First-principles data

Au3Ca3Sn2 [Cmcm, no. 63] was studied in DFT-r2SCAN, where its average Ca Bader charge equals 1.41 e, its average Au Bader charge equals -1.33 e and its average Sn Bader charge equals -0.13 e.